First-principles data

Formula  Symmetry  Method  Remark  Result
BaCGa2Ru2  P4/mmm, No. 123  r²SCAN  -  G 81.8 GPa; Young's modulus 196 GPa; ν 0.20; volumetric mass density 7.82 g cm⁻³; incompressibility K 90.7 GPa; universal elastic anisotropy index 0.96
C4Zr5  P-1, No. 2  r²SCAN, for the best-conducting or the mean polarisation  above a zero of ε1 at 0.80 eV that is too damped to count  lowest plasmon energy for the electric field along the most conductive direction or averaged over directions 16.68 eV
Ca2LaS3  Immm, No. 71  r²SCAN  -  Ca 3d contribution to N(E_F) in states per eV per Ca atom 0.28; La 5d contribution to N(E_F) in states per eV per La atom 1.00; La 4f contribution to N(E_F) in states per eV per La atom 0.11; S 3p contribution to N(E_F) in states per eV per S atom 0.042
As4HfScSr2  P2/m, No. 10  r²SCAN+rVV10  -  electric field gradient V_zz at Sc 0.42 ×10²¹ V/m²; quadrupole asymmetry parameter for scandium 0.85; magnitude of e²qQ/h at the Sc site 2.22 MHz; highest pure quadrupole resonance frequency of scandium 0.438 MHz; electric field gradient V_zz at Hf -2.93 ×10²¹ V/m²; quadrupole asymmetry parameter for hafnium 0.88